Ti2VFe3C [I41/amd] was studied in r2SCAN meta-GGA, where its magnetization M equals 0.7 μB/atom.

Within a calculation of effective masses (r²SCAN on HSE06's structure, without spin-orbit coupling), Li₅AgAs₂ [P-4m2] is found to have a minimum eigenvalue of the hole effective-mass tensor of 0.31 m_e, a maximum eigenvalue of the hole effective-mass tensor of 0.38 m_e, an energy separation to the next band at the valence band maximum of 0.00 eV, a smallest splitting between the lowest and next conduction bands near the conduction band minimum of 0.00 eV, a smallest energy separation to the next band among states near the valence band maximum of 0.00 eV and a mean m* of the heavier charge carrier (r²SCAN) of 0.33 m_e.